Calculated properties

r²SCAN on a learned potential's paths run on W2MoMn3B4 (space group Amm2), B migration by the vacancy mechanism, path: the easiest that leads in all three directions finished: migration barrier Em for 3D percolation = 4.75 eV
r²SCAN on a learned potential's paths run on Ca2GeO4 (space group Pnma), Ca migration by the vacancy mechanism, charge: 2, path: the easiest that leads in all three directions finished: migration barrier Em for 3D percolation = 1.73 eV
r²SCAN on a learned potential's paths run on Cu₂HgSiS₄ (space group Pmn2₁), migration of the Cu vacancy, ion charge: 1, path: the easiest that leads in all three directions finished: migration barrier Em for 3D percolation = 0.93 eV
r²SCAN on a learned potential's paths run on perovskite SrBiO₃, migration of the Sr vacancy, ion charge: 2, path: the easiest that leads in all three directions finished: migration barrier Em for 3D percolation = 2.23 eV
r²SCAN on a learned potential's paths run on MoAl₅ (space group P6₃22), migration of the Al vacancy, path: the easiest that leads in all three directions finished: migration barrier Em for 3D percolation = 0.82 eV
r²SCAN+rVV10 on a learned potential's paths run on alpha-As₂Te₃, Te interstitial migration, path: the easiest that leads in all three directions finished: migration barrier Em for 3D percolation = 1.45 eV
r²SCAN+rVV10 on a learned potential's paths run on SnGeTe2 (space group R3m), Sn migration by the interstitial mechanism, charge: 2, path: the easiest that leads in all three directions finished: migration barrier Em for 3D percolation = 1.88 eV